{"compound": "Ga3 Mg14 Sr2", "space_group": "R-3m", "method": "DFT-PBEsol", "unit cell volume (hexagonal axes, Z = 3) [Å³]": 1326}
{"compound": "As1 F6 Sn1 Tl1", "space_group": "P3", "method": "r2SCAN+rVV10", "unit cell volume [Å³]": 156.7, "number of formula units Z": 1, "volume per atom [Å³]": 17.41}
{"compound": "O5 Ti2 Y1", "space_group": "Pmn2₁", "method": "r2SCAN+U", "unit cell volume (Z = 2) [Å³]": 204.5}
{"compound": "C1 Li4 Mn2 N4", "space_group": "I4/mmm", "method": "DFT-r2SCAN", "unit cell volume (22 atoms) [Å³]": 234.3}
{"compound": "Ba2 O6 Ta1 Zr1", "space_group": "Fm-3m", "method": "PET-OMAD-S (machine-learned potential)", "unit cell volume (40 atoms) [Å³]": 563.3}
{"compound": "Co5 Ir1", "space_group": "P-62m", "method": "PET-OMat-S (machine-learned potential)", "unit cell volume (Z = 1) [Å³]": 69.17}
{"compound": "Na1 O10 Te4 Y1", "space_group": "P4₂/nbc", "method": "DFT-PBEsol", "unit cell volume (64 atoms) [Å³]": 1071, "volume per atom [Å³]": 16.74}
{"compound": "As6 Mn7 Mo1", "space_group": "C2/m", "method": "r2SCAN+rVV10", "unit cell volume (28 atoms) [Å³]": 459.5}
{"compound": "Mg4 Pb1 Pd6 Sn1", "space_group": "C2/m", "method": "DFT-r2SCAN", "unit cell volume (Z = 2) [Å³]": 401.5}
{"compound": "Zr6In5Sn", "space_group": "Immm", "method": "DFT-r2SCAN", "unit cell volume [Å³]": 527.8, "number of formula units Z": 2, "volume per atom [Å³]": 21.99}
{"compound": "Hf2 In5 Ni2 Zr2", "space_group": "P2/m", "method": "DFT-PBE", "unit cell volume (11 atoms) [Å³]": 224.4, "volume per atom [Å³]": 20.40}
{"compound": "Pd5 V1", "space_group": "Cmmm", "method": "SevenNet-l3i5 (machine-learned potential)", "unit cell volume [Å³]": 180.3, "number of atoms in the cell": 12}
{"compound": "WSe3", "space_group": "P6/mmm", "method": "DFT-PBE", "unit cell volume (Z = 3) [Å³]": 393.4, "volume per atom [Å³]": 32.79}
{"compound": "delafossite CuGaO₂", "space_group": "R-3m", "method": "DFT-PBE", "unit cell volume (hexagonal axes, Z = 3) [Å³]": 136.4, "volume per atom [Å³]": 11.37}
{"compound": "Br4 K1 Tl3", "space_group": "Pm-3m", "method": "DFT (LDA)", "unit cell volume [Å³]": 263.4, "number of atoms in the cell": 8, "volume per atom [Å³]": 32.93}
{"compound": "Cd1 Hg2 Se3", "space_group": "Cc", "method": "DFT-r2SCAN", "unit cell volume (24 atoms) [Å³]": 703.7}
{"compound": "Cs1 La1 O6 Ta2", "space_group": "Fm-3m", "method": "DFT-PBEsol", "unit cell volume (Z = 4) [Å³]": 535.9}
{"compound": "Mn1 Rh1 Zn2", "space_group": "I4/mmm", "method": "DFT-r2SCAN", "unit cell volume (8 atoms) [Å³]": 109.8}
{"compound": "C2 Cr1 Mo2 N4 Nb3", "space_group": "Cm", "method": "DFT-PBEsol", "unit cell volume [Å³]": 242.6, "number of formula units Z": 2}
{"compound": "Nb2 Zr1", "space_group": "I4/mmm", "method": "DFT-r2SCAN", "unit cell volume (6 atoms) [Å³]": 118.4, "volume per atom [Å³]": 19.73}
{"compound": "N5 Nb1 Ti4", "space_group": "C2/m", "method": "GFN1-xTB (tight binding)", "unit cell volume (Z = 2) [Å³]": 171.3}
{"compound": "C1 Hf2 N3 Ti2", "space_group": "Pmm2", "method": "DFT-PBE", "unit cell volume (Z = 1) [Å³]": 87.78}
{"compound": "C13H15N3O2S", "space_group": "P-1", "method": "r2SCAN+rVV10", "unit cell volume [Å³]": 629.7, "number of atoms in the cell": 68, "volume per atom [Å³]": 9.260}
{"compound": "Y2PtAl", "space_group": "Amm2", "method": "DFT-r2SCAN", "unit cell volume [Å³]": 187.5, "number of atoms in the cell": 8}
{"compound": "InGa3Al2As4N2", "space_group": "Cm", "method": "DFT-PBE", "unit cell volume (24 atoms) [Å³]": 468.2}
{"compound": "Bi1 Br6 Cs1 Na2", "space_group": "R3", "method": "r2SCAN+D4", "unit cell volume (hexagonal axes, 30 atoms) [Å³]": 1044}
{"compound": "Bi3 Mo1 P1 Re1", "space_group": "Cm", "method": "DFT-HSE06", "unit cell volume [Å³]": 251.9, "number of atoms in the cell": 12, "volume per atom [Å³]": 20.99}
{"compound": "Cd2 Mg1 S4 Zn1", "space_group": "R3m", "method": "DFT-r2SCAN", "unit cell volume (hexagonal axes) [Å³]": 557.1, "number of atoms in the cell": 24}
{"compound": "Rh3 Ti2", "space_group": "I4/mmm", "method": "DFT-r2SCAN", "unit cell volume [Å³]": 146.8, "number of formula units Z": 2, "volume per atom [Å³]": 14.68}
{"compound": "Br4 Pd1 Rb2", "space_group": "P4/mmm", "method": "r2SCAN+rVV10", "unit cell volume [Å³]": 251.4, "number of formula units Z": 1, "volume per atom [Å³]": 35.92}
{"compound": "Co1 Mn2 Pt1", "space_group": "Fm-3m", "method": "DFT-r2SCAN", "unit cell volume (Z = 4) [Å³]": 215.2}
{"compound": "Fe1 Nb1 Te2", "space_group": "Pmna", "method": "r2SCAN+rVV10", "unit cell volume [Å³]": 377.3, "number of formula units Z": 4}